Sr2ZnSbP (space group Cmc21) by HSE06+SOC -> electrical conductivity per relaxation time σ/τ of the undoped material at room temperature 9.9e-06 ×10¹⁸ per Ω m s, electrical conductivity per relaxation time σ/τ of the undoped material at 600 K 0.011 ×10¹⁸ per Ω m s, electrical conductivity per relaxation time σ/τ of the undoped material at 900 K 0.14 ×10¹⁸ per Ω m s
SnF3 (space group P-1) by r²SCAN+rVV10 -> V/N 15 A^3/atom
Ta2W3Mo2 (space group R-3m) by r2SCAN -> bulk elastic modulus 274 GPa
Ra2Cu3O4Cl2 (space group I4/mmm) by r²SCAN+U -> convex hull distance ΔE_hull 5 meV per atom, ρ_calc 5.64 g/cm^3, DFT+SOC formation energy -1.753 eV per atom